Ca2MoSeO8 (I-4) / DFT (PBEsol) / relative permittivity ε_r (electronic contribution, averaged over directions): 3.768 / coefficient of linear expansion at 300 K averaged over the three principal axes: 13.14 ×10⁻⁶ K⁻¹ / heat-capacity-weighted average of the mode Grüneisen parameters at 300 K: 1.355 / isobaric heat capacity at 300 K: 228.2 J/(mol K) / S at 298.15 K: 235.6 J/(mol K) / directionally averaged long-wavelength refractive index: 1.941
MgBe3Se4 (magnesium beryllium selenide) (P-43m) / DFT (PBEsol) / relative permittivity ε_r (electronic contribution, averaged over directions): 5.812 / coefficient of linear expansion at 300 K averaged over the three principal axes: 6.913 ×10⁻⁶ K⁻¹ / heat-capacity-weighted average of the mode Grüneisen parameters at 300 K: 0.794 / isobaric heat capacity at 300 K: 168.16 J/(mol K) / S at 298.15 K: 199.76 J/(mol K) / directionally averaged long-wavelength refractive index: 2.411